trigonal Br1 Ge1 Si1 (space group P-3m1) (temperature: 300, bands: hse06, carriers: electrons, doping: 19) was studied in AMSET (r²SCAN's bands fitted to HSE06's, with spin-orbit coupling), where its S (AMSET, n_e = 10¹⁹ cm⁻³, T = 300 K) equals -265 μV/K.

Within r²SCAN+U, triclinic Mn1 O6 Sc2 V1 (space group P1) (T = 600 K) is found to have a lattice thermal conductivity of 3.9 W m-1 K-1, an isotopically pure lattice thermal conductivity of 3.9 W m-1 K-1, a lattice thermal conductivity of a polycrystal with 100 nm grains of 3.1 W m-1 K-1, a lattice thermal diffusivity α_L of 1.1 mm²/s, an isochoric volumetric heat capacity of 3.46 MJ/(m³ K) and a C_v-weighted anharmonic phonon linewidth as % of frequency of 4.9.

Within r²SCAN+rVV10, rhombohedral Br8 Cd1 K3 Na3 (space group R-3m) is found to have a hole effective mass m_h* in the (001) plane of 3.2 m0 and a m*_h,∥c of 8.4 m0.

trigonal Ga1 Ge1 Sb1 (space group P-3m1) was studied in r²SCAN+rVV10, where its L* equals 72, its color coordinate a* equals 2, its CIE b* equals -3 and its CIELAB chroma C* equals 3.

Within r²SCAN, Rh5Ru2O12 (space group P-1) is found to have a crystallographic density D_x of 7.42 g cm⁻³, an energy above the lowest-energy combination of other phases of 74 meV/atom, a cohesive energy per atom of 4.83 eV/atom and a total density of states (TDOS) at E_F of 0.19 per eV per atom.

Within r²SCAN+rVV10, orthorhombic Ba1 S3 V1 (space group Cmcm) is found to have a crystallographic density D_x of 3.99 g cm⁻³, an energy above the lowest-energy combination of other phases of 40 meV/atom and a cohesive energy per atom of 4.93 eV/atom. In experiments on Ba1 S3 V1 (hexagonal, P63/mmc), the density is 4.28 g/cm³ (X-ray diffraction).

triclinic Fe2 O24 P6 Te1 V3 (space group P1) was studied in r²SCAN+U, where its nearest-neighbour bond length d(P–O) equals 1.50 Å, its nearest-neighbour bond length d(V–O) equals 1.88 Å, its nearest-neighbour bond length d(Fe–O) equals 2.09 Å and its nearest-neighbour bond length d(O–Te) equals 2.10 Å.

rhombohedral Cr3 Mn1 Ta2 (space group R-3m) was studied in GGA-PBEsol, where its volume per atom equals 13.2 A^3/atom.

Within r²SCAN, monoclinic Ge4 Ni3 (space group C2/m) is found to have an energy below which phonons contribute half of the electrical resistivity at 77 K of 14 meV.

rhombohedral Bi1 S1 Sb1 Te2 (space group R3m) was studied in HSE06+D3, where its net magnetization equals 0.00 Bohr magnetons per atom.

Within r²SCAN, orthorhombic La2 Pt1 Zn3 (space group Pmm2) is found to have a volume per atom of 22.7 A^3/atom.

rhombohedral K6 Np1 O6 (space group R-3) was studied in r²SCAN+U, where its Np-projected spin moment magnitude from a calculation with spin-orbit coupling equals 1.02 μB and its total spin mag. moment incl. SO coupling equals 0.95 μB per formula unit.

MnFeNi4Ga2 (space group P4/mmm) (+3% uniaxial strain along [001]) was studied in GGA-PBEsol, where its volume per atom equals 11.5 A^3/atom.

C7H5NO5 (space group P-1) (-0.75% biaxial strain in the (001) plane) was studied in rVV10, where its effective mass of electrons equals 3.35 m0.

Within r²SCAN+U, Sr3Co2O5Cl2 (space group Imm2) is found to have a centroid of the Sr-projected phonon DOS of 131 1/cm, a centroid of the Co-projected phonon DOS of 235 1/cm, a centroid of the O-projected phonon DOS of 361 1/cm and a centroid of the Cl-projected phonon DOS of 164 1/cm.

orthorhombic Ba5 I2 Pb2 (space group Cmce) was studied in r²SCAN+rVV10, where its average net Bader charge per Ba atom equals 1.19 e, its average net Bader charge per Pb atom equals -2.07 e and its average net Bader charge per I atom equals -0.91 e.

orthorhombic Co1 Ge1 V1 (space group Pnma) was studied in GGA-PBEsol (remark: doubtful: the average over energy may be far from the value at the Fermi level itself, and can even change the other way), where its DOS near E_F (about ±0.4 eV) equals 0.914 states/eV per atom.

Within HSE, Si13C (space group Imm2) is found to have a calculated band gap E_g of 0.47 eV.

orthorhombic Cu1 Rb1 Se3 Zr1 (space group Cmcm) was studied in r²SCAN, where its volume per atom equals 25.6 A^3/atom.

orthorhombic Co2 Mo1 Zn2 (space group Cmmm) was studied in r²SCAN, where its net magnetization equals 0.00 Bohr magnetons per atom.

tetragonal Ga2 Ni1 Pd1 (space group P4/mmm) was studied in MS-PBEl, where its DOS near E_F (about ±0.2 eV) equals 0.419 states/eV per atom and its ⟨v_F⟩ equals 6.968 10⁵ m/s.

Within r²SCAN, orthorhombic Ca1 Mg2 Te3 (space group Imm2) (nonmagnetic calculation) is found to have a volume per atom of 34.3 A^3/atom.

Within r²SCAN, trigonal Ce1 Gd1 P2 Pd2 (space group P-3m1) is found to have a net magnetization of 1.35 Bohr magnetons per atom.

Within TPSSh, orthorhombic Cd1 Hf1 K1 S4 Tl1 (space group I222) is found to have a calculated band gap E_g of 3.50 eV.